crystal & symmetry & theory & remark & result \\
\hline
PuCuHg & P4/mmm & DFT-r2SCAN & - & net moment per formula unit 0.00 μB \\
Li4ZnRuO6 & C2, monoclinic & DFT-r2SCAN & - & total magnetic moment per formula unit 0.00 μB \\
NaTmS2O8 & P21/m & DFT-r2SCAN & other calculations of this phase find no net moment & net magnetisation 2.00 μB per formula unit \\
Zr3InN & Pm-3m, cubic & DFT-PBEsol & - & total magnetization per formula unit 0.00 μB \\
Cu2Be2Te3 & I-4m2, tetragonal & HSE06+D3 & - & total spin moment per formula unit 0.00 μB \\
Fe3(PO4)2·8H2O & C2/m, monoclinic & r2SCAN+U+rVV10 & - & magnetic moment 4.00 μB per formula unit \\
PdTe4 & C2/m, monoclinic & r2SCAN+rVV10 & - & magnetic moment per formula unit 0.00 μB \\
copper(II) selenide & Pa-3, cubic & r2SCAN+rVV10 & - & magnetic moment 0.00 μB per formula unit \\